Calculated properties

We ran r2SCAN meta-GGA on BaCuRuF7 (Cc) and found that its unit cell volume (Z = 4) is 535.2 Å³. When matlockite-type lanthanum oxychloride is calculated with MACE-MPA-0 (machine-learned potential), the unit cell volume (6 atoms) is 117.4 Å³ and the volume per atom is 19.57 Å³. We ran r2SCAN meta-GGA on Au7Sn2C (P-1) and found that its unit cell volume is 1563 Å³, its number of formula units Z is 8 and its volume per atom is 19.54 Å³. When Pd5Bi (P-62m) is calculated with r2SCAN meta-GGA, the unit cell volume is 98.28 Å³ and the number of atoms in the cell is 6. When A-site-ordered perovskite Cu3Mn4ThO12 is calculated with r2SCAN meta-GGA, the unit cell volume (40 atoms) is 394.8 Å³. We ran r2SCAN+rVV10 on ordered BeGe0.5Si0.5P2 (I-4) and found that its unit cell volume (16 atoms) is 271.5 Å³. We ran r2SCAN+D4 on Mn15Si26 (I-42d) and found that its unit cell volume (Z = 4) is 1891 Å³. We ran rMS-RPBEl on Sr2HfAlO6 (Fm-3m) and found that its unit cell volume (Z = 4) is 506.6 Å³. We ran r2SCAN meta-GGA on LiIrAs2 (Pnnm) and found that its unit cell volume (Z = 2) is 122.3 Å³ and its volume per atom is 15.29 Å³. We ran r2SCAN meta-GGA on La5Sn3I (P6_3/mcm) and found that its unit cell volume is 593.8 Å³ and its number of formula units Z is 2. We ran HSE06+D3 on LuBiO2Se (P21/m) and found that its unit cell volume (10 atoms) is 180.0 Å³ and its volume per atom is 18.00 Å³. We ran r2SCAN meta-GGA on Mn13Ge2 (P-1) and found that its unit cell volume (Z = 1) is 222.0 Å³. We ran r2SCAN meta-GGA on Y3Fe7Co2 (R-3m) and found that its unit cell volume (hexagonal axes, Z = 3) is 562.0 Å³ and its volume per atom is 15.61 Å³. When ZrVSi (P4/nmm) is calculated with r2SCAN meta-GGA, the unit cell volume (Z = 2) is 97.86 Å³ and the volume per atom is 16.31 Å³. When ordered Rb0.5Na0.5Br (R-3m) is calculated with r2SCAN meta-GGA, the unit cell volume (hexagonal axes) is 399.6 Å³ and the number of atoms in the cell is 12. When YbAgIn2 (Cmcm) is calculated with r2SCAN+SOC, the unit cell volume is 374.1 Å³ and the number of atoms in the cell is 16. When aluminium tantalate (C2/m) is calculated with DFT (PBE), the unit cell volume (Z = 4) is 291.4 Å³. We ran CHGNet 0.3.0 (machine-learned potential) on LaPt2Si2 (I4/mmm) and found that its unit cell volume is 185.0 Å³ and its number of formula units Z is 2. We ran r2SCAN meta-GGA on Sc2SbS (R-3m) and found that its unit cell volume (hexagonal axes, 12 atoms) is 255.6 Å³. When ordered InSb0.25P0.75 (Pm-3m) is calculated with PET-OMAD-S (machine-learned potential), the unit cell volume (8 atoms) is 178.9 Å³ and the volume per atom is 22.36 Å³. When strontium thioaluminate (I422) is calculated with revTPSS, the unit cell volume is 327.8 Å³ and the number of formula units Z is 2. We ran r2SCANh on BaHo2ZnO5 (Pnma) and found that its unit cell volume is 487.1 Å³ and its number of formula units Z is 4. We ran r2SCAN meta-GGA on LiPd2In (I4/mmm) and found that its unit cell volume is 124.0 Å³ and its number of formula units Z is 2. We ran DFT (PBEsol) on InGaAl2S6 (P-3m1) and found that its unit cell volume is 196.1 Å³ and its number of formula units Z is 1. When BaMg2N2 (P-3m1) is calculated with r2SCAN meta-GGA, the unit cell volume is 78.55 Å³ and the number of atoms in the cell is 5. When ThCr2Si2-type BaRh2As2 (I4/mmm) is calculated with DFT (PBEsol), the unit cell volume is 208.7 Å³ and the number of atoms in the cell is 10. When K2TeCl6 (P21/c) is calculated with MACE-MPA-0 (machine-learned potential), the unit cell volume is 593.4 Å³ and the number of atoms in the cell is 18. We ran r2SCAN meta-GGA on BeAlBO4 (Pc) and found that its unit cell volume is 119.8 Å³ and its number of atoms in the cell is 14. When ordered K2AgIn0.5Al0.5As2 (C2/m) is calculated with r2SCAN+rVV10, the unit cell volume is 1232 Å³ and the number of atoms in the cell is 48. We ran HSE06 hybrid DFT on WMoIrCo (Pmmm) and found that its unit cell volume (Z = 1) is 54.74 Å³. We ran HSE06 hybrid DFT on MnW5Si2 (P-4m2) and found that its unit cell volume is 113.2 Å³, its number of atoms in the cell is 8 and its volume per atom is 14.15 Å³. When RaBaPbTeO6 (R3) is calculated with HSE06 hybrid DFT, the unit cell volume (hexagonal axes, 30 atoms) is 493.5 Å³.